Crystal & Symmetry & Case & Theory & Result \\
\hline
Bi$_2$Ge$_2$S$_5$ & P-3m1 & ultrathin sheet, 2 layers & rVV10 & cleaving energy 0.37 J m-2 \\
AlHf$_6$Zn & P4/mmm & - & DFT-r2SCAN & plasma energy ħω_p 3.10 eV; root-mean-square Fermi velocity 2.81 ×10⁵ m/s; ρ·λ 16.0 ×10⁻¹⁶ Ω m²; plasma frequency along the direction where it is lowest 3.09 eV; plasma frequency along the direction where it is highest 3.13 eV; product of resistivity and electron mean free path along the most favourable axis 15.9 ×10⁻¹⁶ Ω m² \\